DFT results

Calculations on Sr₂MnPd₄As₃ [P4̄m2] with r2SCAN yield an average QTAIM atomic volume of Sr of 18.1 Å^3, an average QTAIM atomic volume of Mn of 14.4 Å^3, an average QTAIM atomic volume of Pd of 20.9 Å^3 and an average QTAIM atomic volume of As of 21.4 Å^3.

Calculations on SrMg₂GeSi [I4mm] with r2SCAN yield an average Bader charge of Sr of 1.38 e, an average Bader charge of Mg of 1.50 e, an average Bader charge of Ge of -2.20 e and an average Bader charge of Si of -2.17 e.

Calculations on SiAsSe₃ [R3̄] with HSE06 yield a computed bandgap energy of 1.8 eV.

Experimentally, KFeF4 (Cmcm) has a Néel temperature of 137 K. Experimentally, KFeF4 (phase not stated) has a Curie-Weiss temperature of -250 K (approximate value). With r2SCAN+U, we obtain for potassium tetrafluoroferrate(III) [Cmcm] an antiferromagnetic-to-paramagnetic transition temperature of 151 K, a mean-field ordering temperature of 372 K, a Weiss temperature θ_W of -381 K, an energy width of the spin-wave spectrum of 38 meV and a maximum magnon velocity of 17 km/s.

Calculations on electrons in β-SeO2 [Pmc21] with r2SCAN + spin-orbit coupling yield a Seebeck coefficient S at T = 600 K and doping concentration 1e+18 cm⁻³ of -725 uV/K, a Seebeck coefficient S at T = 600 K and doping concentration 1e+19 cm⁻³ of -527 uV/K, a Seebeck coefficient S at T = 600 K and doping concentration 1e+20 cm⁻³ of -331 uV/K and a Seebeck coefficient S at T = 600 K and doping concentration 1e+21 cm⁻³ of -155 uV/K.

Calculations on Li6H5F [C2/m] with r2SCAN yield a conduction-band effective mass along the [101̄] axis of 0.29 m0, a conduction-band effective mass along the [101] axis of 0.82 m0 and a m_e*[010] of 1.2 m0.

With r2SCAN+rVV10, we obtain for hexagonal ZnS(101̄0) [4H polytype] grown on MgTi₂O₅(001) an interfacial work of separation of 0.54 J m-2, a shortest distance across the interface of 1.95 Å and a potential step due to the interface dipole of 1.41 eV.

With DD-RSH-CAM, we obtain for the F_Se defect in ordered CdSe₀.₅S₀.₅ [P3m1] (remark: further charges may be stable) an ε(+1/−1) − E_v of 2.19 eV and an E_c − ε(+1/−1) of 0.07 eV.

With r2SCAN+rVV10, we obtain for Ho(101̄0) grown on CrB₄(101) an interfacial work of separation of 3.68 J m-2, a shortest distance across the interface of 2.48 Å and a ΔΦ (Ho relative to CrB₄) of -1.82 eV.

With r2SCAN, we obtain for Pd3Ag2Au6 [C2/m] a ratio of absorption cross-section to particle volume for a small sphere suspended in water at wavelengths of 400 to 700 nm of 22 μm²/μm³ and a ratio of absorption cross-section to particle volume for a small sphere suspended in water at wavelengths of 700 to 1350 nm of 5.3 μm²/μm³.

With r2SCAN, we obtain for Ti₄NbAl [Cmcm] a magnetization M of 0.0 Bohr magnetons per atom.

With r2SCAN with HSE06 band edges, we obtain for the Ta_Na defect in NaBa₃TaO₆ [R3̄c] (remark: further charges may be stable) an ε(+1/0) − E_v of 4.27 eV.

With r2SCAN+U+rVV10, we obtain for MnAlBr6 [C2/m] an EFG V_zz (Mn) of -2.90 ×10²¹ V/m², a η_Q(Mn) of 0.01, a magnitude of the Mn quadrupole coupling constant of 23.1 MHz, a highest ν_NQR(Mn) of 6.94 MHz, an EFG V_zz (Al) of -1.71 ×10²¹ V/m² and a η_Q(Al) of 0.20.

With r2SCAN, we obtain for WFe₂Be [Fm3̄m] an ε′(633 nm) of 9.1 and an imaginary part of the dielectric function at 633 nm of 27.

Calculations on o-Fe₇C₃ [Pnma] with optB88-vdW yield an E_f of 0.0 eV/atom.

With r2SCAN + spin-orbit coupling, we obtain for hole transport in zircon-type thulium vanadate a Seebeck coefficient S at T = 600 K and doping concentration 1e+18 cm⁻³ of 814 uV/K, a Seebeck coefficient S at T = 600 K and doping concentration 1e+19 cm⁻³ of 616 uV/K, a Seebeck coefficient S at T = 600 K and doping concentration 1e+20 cm⁻³ of 418 uV/K and a Seebeck coefficient S at T = 600 K and doping concentration 1e+21 cm⁻³ of 230 uV/K.

With r2SCAN+rVV10, from the optical spectrum, we obtain for Ca2In13Sb [P4/mmm] an intraband plasma frequency of 6.16 eV.

Calculations on Sr₅Pu₃O₁₂ [Amm2] with r2SCAN+U yield a distance to the convex hull of 3 meV/atom and a ρ of 7.15 g/cc.

With HSE06, we obtain for CuIn₂PS₂ [I4̄m2] a magnetization M of 0.0 Bohr magnetons per atom.

With SevenNet-l3i5 (machine-learned potential), we obtain for CsCO₃ [R3̄c] a bulk modulus B_0 of 13 GPa.

Calculations on Cs3PrN2 [Pbcn] (no spin) with r2SCAN (remark: 4f levels left out) yield a computed bandgap energy of 0.2 eV.

With r2SCAN, we obtain for Ba₂PbF₆ [Immm] a cell parameter a of 4.319 Å, a length of lattice vector b of 6.097 Å, a lattice parameter c of 12.90 Å, a ρ of 5.824 g/cc, an average nearest-neighbor distance of 2.599 Å and a mean separation ⟨d⟩ between barium and its 8 closest neighbors of 2.666 Å.

With r2SCAN, we obtain for V2CSb [P63/mmc] an interband part of Im ε(ω) at a photon energy of 3 eV of 13 and an interband part of Im ε(ω) at a photon energy of 5 eV of 14.

Calculations on VAl₂Fe [I4̄m2] with PBEsol yield a cell volume per atom of 13 Å³/atom.